Computed values

DFT-PBEsol gives InPtSr in Pnma, orthorhombic a unit-cell volume of 284.9 Å³ and a number of atoms in the cell of 12.
DFT-r2SCAN predicts that Ir2AcP2 in P4/nmm, tetragonal has a unit-cell volume of 178.4 Å³ and a number of formula units Z of 2.
DFT-r2SCAN predicts that AlPO4 in P-3 has a unit-cell volume (48 atoms) of 1185 Å³ and a volume per atom of 24.69 Å³.
r2SCAN+D3(BJ) gives AuPd2W3Hf6 in Cmmm, orthorhombic a unit-cell volume (24 atoms) of 434.8 Å³.
DFT-r2SCAN gives Rh2SrO4 in Pnma, orthorhombic a unit-cell volume of 321.4 Å³, a number of atoms in the cell of 28 and a volume per atom of 11.48 Å³.
DFT-PBEsol predicts that CuPdV2 in P4/mmm, tetragonal has a unit-cell volume (4 atoms) of 51.44 Å³.
DFT-r2SCAN gives Re2NbHf in C2/m, monoclinic a unit-cell volume of 133.0 Å³ and a number of atoms in the cell of 8.
r2SCAN+rVV10 predicts that C9H20N4 in Cmc21 has a unit-cell volume (132 atoms) of 1020 Å³.